wurtzite AlAs (space group P6₃mc) was studied in GGA-PBEsol, where its volume of the conventional unit cell equals 91.67 Å³ and its number of atoms in the cell equals 4.
Within r²SCAN+rVV10, AsBa₁₂Pt₅ (space group C2/m) is found to have a volume of the conventional unit cell (36 atoms) of 1649 Å³.
Within PET-MAD-S 1.6 (machine-learned potential), ordered ZnS₀.₂₅Te₀.₇₅ (space group I4̄2m) is found to have a volume of the conventional unit cell (16 atoms) of 416.5 Å³.
S₆Sn₂Te (space group P3̄1m) was studied in MACE-MPA-0+D3(BJ) (machine-learned potential), where its volume of the conventional unit cell (9 atoms) equals 208.5 Å³.
Within r²SCAN, Ba₂O₃PtSc (space group P4/nmm) is found to have a volume of the conventional unit cell of 263.1 Å³ and a number of atoms in the cell of 14.
Within r²SCAN, F₁₂Ni₄Rb₃ (space group P4/mmm) is found to have a volume of the conventional unit cell (Z = 1) of 255.2 Å³.
NaAg2GeSi (space group I4mm) was studied in GGA-PBEsol, where its volume of the conventional unit cell (Z = 2) equals 194.0 Å³.
Cl₅YbZn (space group P1̄) was studied in r²SCAN, where its volume of the conventional unit cell (14 atoms) equals 442.0 Å³ and its volume per atom equals 31.57 Å³.
Within PET-OMAD-S (machine-learned potential), Bi₆Ca₈Sr (space group R3̄) is found to have a volume of the conventional unit cell (hexagonal axes) of 1557 Å³ and a number of formula units Z of 3.
CdSeO4 (space group Pmn21) was studied in MACE-MPA-0 (machine-learned potential), where its volume of the conventional unit cell (Z = 2) equals 171.4 Å³.
Within HSE, AgF₂K (space group Pmma) is found to have a volume of the conventional unit cell (8 atoms) of 136.7 Å³.
Within BLYP, Ag₂Se₂Sr (space group P3̄m1) is found to have a volume of the conventional unit cell of 136.0 Å³ and a number of formula units Z of 1.
ordered IrAsTe₀.₂₅Se₀.₇₅ (space group R3) was studied in HISS, where its volume of the conventional unit cell (hexagonal axes, 36 atoms) equals 643.6 Å³.
MoN₂Ta (space group P6₃/mmc) was studied in GGA-PBE, where its volume of the conventional unit cell (Z = 2) equals 84.04 Å³.
HfPtSi (space group Pnma) was studied in GGA-PBEsol, where its volume of the conventional unit cell equals 189.4 Å³ and its number of formula units Z equals 4.
O₆PuTe₂ (space group P2₁/c) was studied in r²SCAN, where its volume of the conventional unit cell (36 atoms) equals 550.8 Å³.
Cu₂Pd₃Te₄ (space group P3̄m1) was studied in r²SCAN+rVV10, where its volume of the conventional unit cell (Z = 8) equals 1459 Å³ and its volume per atom equals 20.27 Å³.
Within AM05, AgAl₃Cd₄ (space group P4/mmm) is found to have a volume of the conventional unit cell (8 atoms) of 148.2 Å³.
Within SOGGA, GaIr₂Ti (space group I4/mmm) is found to have a volume of the conventional unit cell (8 atoms) of 112.2 Å³ and a volume per atom of 14.02 Å³.
CSe₂ (space group P4₂/mnm) was studied in rVV10, where its volume of the conventional unit cell equals 176.3 Å³ and its number of atoms in the cell equals 6.
Within GGA-PBEsol, Co₄Ni₂Pt (space group Cm) is found to have a volume of the conventional unit cell of 158.4 Å³ and a number of formula units Z of 2.
LiMoNbO₆ (space group P4̄) was studied in r²SCAN, where its volume of the conventional unit cell equals 405.7 Å³ and its number of formula units Z equals 4.
Within CHGNet 0.3.0 (machine-learned potential), Ag₃Sn (space group P3̄m1) is found to have a volume of the conventional unit cell (Z = 1) of 81.72 Å³.
Within GGA-PBEsol, Ca₆GeO₂Si (space group Imm2) is found to have a volume of the conventional unit cell of 408.5 Å³ and a number of formula units Z of 2.
Cd₂CuInS₄ (space group I4̄) was studied in r²SCAN+rVV10, where its volume of the conventional unit cell (16 atoms) equals 365.9 Å³.
Within MACE-MPA-0+D3(BJ) (machine-learned potential), InScO3 (space group P3m1) is found to have a volume of the conventional unit cell of 59.61 Å³ and a number of atoms in the cell of 5.
Within r²SCAN, HfTaCN (space group R3m) is found to have a volume of the conventional unit cell (hexagonal axes) of 137.2 Å³ and a number of atoms in the cell of 12.
Ca₃H₉La (space group P3m1) was studied in r²SCAN, where its volume of the conventional unit cell equals 500.4 Å³ and its number of atoms in the cell equals 39.
Within r²SCAN+U, CuO₃Pd (space group C2/m) is found to have a volume of the conventional unit cell of 210.8 Å³ and a number of atoms in the cell of 20.
Within r²SCAN+rVV10, SmGaSb2 (space group C2221) is found to have a volume of the conventional unit cell of 413.0 Å³ and a number of formula units Z of 4.
CuGe₄S₂Se₃ (space group R3m) was studied in r²SCAN (remark: doubtful: it relaxed to a cell whose proportions differ from the given one's by over 8%), where its volume of the conventional unit cell (hexagonal axes, Z = 3) equals 674.3 Å³.
Within GGA-PBEsol, BLiSTe (space group Pmm2) is found to have a volume of the conventional unit cell of 74.54 Å³ and a number of atoms in the cell of 4.